Simulation summary

Crystal; Space group; Case; Theory; Result
Pt3Sb; #139; (101)-oriented surface, terminated by Pt over Pt and Pt and, on the other side, terminated by Pt over Sb; r2SCAN; "mean surface energy 1.31 J/m²; mean tensile surface stress averaged over directions 2.0 N/m"
Ca2CrSbO6; P21/c; (001) surface, ending in 2 O over CrSb and, on the other side, ending in Ca2O2 over 2 O; r2SCAN+U; "mean surface energy 1.49 J/m²; filled surface states above valence top 0.17 eV; empty surface states below conduction bottom 0.93 eV; mean tensile surface stress averaged over directions 1.7 N/m"
Bi3In3S8; #166; (10-11)-oriented surface, terminated by Bi over In and, on the other side, terminated by In over 4 S; r2SCAN+rVV10; "mean surface energy 0.33 J/m²; mean tensile surface stress averaged over directions 0.6 N/m"
Mg5Rh; #12; (20-1)-oriented surface, terminated by Mg over Mg and Mg and, on the other side, terminated by Mg over Mg and Rh; r2SCAN; "mean surface energy 0.84 J/m²; mean tensile surface stress averaged over directions 1.2 N/m"
SmZnTl; #194; (20-23)-oriented surface, terminated by Zn over Sm and, on the other side, terminated by Tl over Sm; r2SCAN; "mean surface energy 1.03 J/m²; mean tensile surface stress averaged over directions 0.8 N/m"
L11 PtAg; #166; (0001)-oriented surface, terminated by Pt over Ag and, on the other side, terminated by Ag over Pt; r2SCAN; "mean surface energy 1.29 J/m²; mean tensile surface stress averaged over directions 2.9 N/m"
Sr3Tl5; #63; (001)-oriented surface, terminated by Tl over 2 Sr and, on the other side, terminated by SrTl3 over Tl; r2SCAN; "mean surface energy 0.59 J/m²; mean tensile surface stress averaged over directions 0.8 N/m"
ordered SiTe0.5Se1.5; #8; (20-1)-oriented surface, terminated by Se over Te and, on the other side, terminated by Se over Se and 2 Si; r2SCAN+rVV10; "mean surface energy 0.12 J/m²; mean tensile surface stress averaged over directions -0.1 N/m"
ErCuGe; #186; (10-12)-oriented surface, terminated by a half-occupied layer of Cu over Ge and 2 Er and, on the other side, terminated by a half-occupied layer of Cu over Ge; r2SCAN; "mean surface energy 1.47 J/m²; mean tensile surface stress averaged over directions 0.7 N/m"
Ir3S8; R-3; (11-20) surface, ending in IrS2 over S and, on the other side, ending in S over S and Ir2S2; r2SCAN; "mean surface energy 0.97 J/m²; mean tensile surface stress averaged over directions 1.1 N/m"
NiCo5S8; F-43m; (111) surface, ending in half a plane of Co over Ni and, on the other side, ending in half a plane of Co over Co and 3 S; r2SCAN; "mean surface energy 1.13 J/m²; mean tensile surface stress averaged over directions -0.5 N/m"
ZnMn2Se4; #227; (100)-oriented surface, terminated by a half-occupied layer of Zn over 2 Se; r2SCAN; "mean surface energy 0.45 J/m²; mean tensile surface stress averaged over directions 1.6 N/m"
ordered CdSnSb1.5P0.5; #5; (110)-oriented surface, terminated by Cd over Sb and, on the other side, terminated by Sb over Sn; r2SCAN+rVV10; "mean surface energy 0.61 J/m²; mean tensile surface stress averaged over directions 0.4 N/m"
Sc2Mn2GeSiC; #8; (20-1)-oriented surface, terminated by Si over Mn and, on the other side, terminated by Ge over Mn; r2SCAN; "mean surface energy 1.62 J/m²; mean tensile surface stress averaged over directions 0.8 N/m"
β-brass (CuZn); -; (100)-oriented surface, terminated by Cu over Zn and, on the other side, terminated by Zn over Cu; r2SCAN; "mean surface energy 1.60 J/m²; mean tensile surface stress averaged over directions 1.8 N/m"
Ba2Ir3O10; #12; (20-1)-oriented surface, terminated by Ba (out of BaO2) over 2 O and, on the other side, terminated by 2 O (out of BaO2) over 2 Ir; r2SCAN; "mean surface energy 1.04 J/m²; mean tensile surface stress averaged over directions 0.5 N/m"
Y10Sn3Sb3; P-62m; (10-11) surface, ending in half a plane of Y over Sb and, on the other side, ending in half a plane of Y over Sn; r2SCAN; "mean surface energy 1.18 J/m²; mean tensile surface stress averaged over directions 1.1 N/m"
Sc6Ga2CO; #123; (001)-oriented surface, terminated by Sc2O over ScGa and, on the other side, terminated by ScGa over Sc2C; r2SCAN; "mean surface energy 1.37 J/m²; mean tensile surface stress averaged over directions 1.5 N/m"
Pd3Ag2S; P4132; (111) surface, ending in Pd3S over Ag and, on the other side, ending in Ag over 3 Ag; r2SCAN; "mean surface energy 0.94 J/m²; mean tensile surface stress averaged over directions 1.0 N/m"
CrSn3Se6; #146; (01-12)-oriented surface, terminated by Se over Se and Sn; r2SCAN+rVV10; "mean surface energy 0.38 J/m²; mean tensile surface stress averaged over directions 0.3 N/m"
Ta4W3Fe; #47; (011)-oriented surface, terminated by a half-occupied layer of TaFe over TaW; r2SCAN; "mean surface energy 3.35 J/m²; mean tensile surface stress averaged over directions 2.5 N/m"
InSn2Sb; #122; (112)-oriented surface, terminated by 2 Sn over InSb and, on the other side, terminated by InSb over 2 Sn; r2SCAN+rVV10; "mean surface energy 0.53 J/m²; mean tensile surface stress averaged over directions 0.4 N/m"
ordered ScPt2Ga0.5Al0.5; #164; (10-10)-oriented surface, terminated by ScPt2 over ScPt2 and, on the other side, terminated by GaAl over ScPt2; r2SCAN; "mean surface energy 1.68 J/m²; mean tensile surface stress averaged over directions 0.5 N/m"
V2AlC; #160; (10-11)-oriented surface, terminated by V over C and, on the other side, terminated by V over Al; r2SCAN; "mean surface energy 2.94 J/m²; mean tensile surface stress averaged over directions 1.0 N/m"
Mg2Pd3Sn; #164; (0001)-oriented surface, terminated by a half-occupied layer of Pd over Mg, Pd and Mg and, on the other side, terminated by a half-occupied layer of Pd over Sn; r2SCAN; "mean surface energy 1.25 J/m²; mean tensile surface stress averaged over directions 1.5 N/m"
Ca2MnNbO6; P21/c; (001) surface, ending in Ca2O2 over 2 O and, on the other side, ending in 2 O over MnNb; r2SCAN; "mean surface energy 1.22 J/m²; mean tensile surface stress averaged over directions 2.4 N/m"
C15 SrPt2; -; (110)-oriented surface, terminated by Pt over SrPt and, on the other side, terminated by SrPt over Pt; r2SCAN; "mean surface energy 1.39 J/m²; mean tensile surface stress averaged over directions 0.5 N/m"
UCoGa; #189; (11-21)-oriented surface, terminated by CoGa over U and, on the other side, terminated by 2 Co over 2 U; r2SCAN; "mean surface energy 1.50 J/m²; mean tensile surface stress averaged over directions 1.3 N/m"
C15 ScAl2; -; (100)-oriented surface, terminated by Sc over 2 Al and, on the other side, terminated by 2 Al over Sc; r2SCAN; "mean surface energy 1.64 J/m²; mean tensile surface stress averaged over directions 1.7 N/m"
Ti4O5; #87; (110)-oriented surface, terminated by O over Ti and, on the other side, terminated by TiO over TiO; r2SCAN; "mean surface energy 1.68 J/m²; mean tensile surface stress averaged over directions 3.2 N/m"
LiTi3S6; #164; (0001)-oriented surface, terminated by S over Ti and S; r2SCAN+rVV10; "mean surface energy 0.19 J/m²; cleavage energy 24.3 meV/Å²; mean tensile surface stress averaged over directions -0.1 N/m"
Zr3Cu4Si4; #71; (001)-oriented surface, terminated by ZrSi2 over Zr and, on the other side, terminated by Zr over 2 Cu; r2SCAN; "mean surface energy 1.88 J/m²; mean tensile surface stress averaged over directions 2.1 N/m"